SrYNi2P2 (space group P63/mmc) / DFT (r2SCAN) / nickel electric field gradient (Vzz) 4.36 ×10²¹ V/m² / EFG asymmetry parameter η at the Ni site 0.00 / magnitude of the Ni quadrupole coupling constant 17.1 MHz / highest ν_NQR(Ni) 8.54 MHz / phosphorus electric field gradient (Vzz) -0.58 ×10²¹ V/m² / EFG asymmetry parameter η at the P site 0.00
FeTiSbO6 (space group P4_2nm, no. 102) / r2SCAN+U / basal-plane hole effective mass 1.6 m0 / mh* along c 2.1 m0
Ce5Hf2O12 (space group C2/m, no. 12) / r2SCAN+U / Drude plasma frequency 0.24 eV / Fermi velocity vF (rms) 0.17 ×10⁵ m/s / ρ0λ product 173 ×10⁻¹⁶ Ω m² / plasma frequency along the direction where it is lowest 0.16 eV / highest plasma frequency ωp in any direction 0.30 eV / resistivity × MFP along the best axis 108 ×10⁻¹⁶ Ω m²
CoNiAl6 (space group P-6m2, no. 187) / EAM (force field) (remark: without LO-TO splitting) / highest-frequency Γ mode without LO–TO splitting 272 1/cm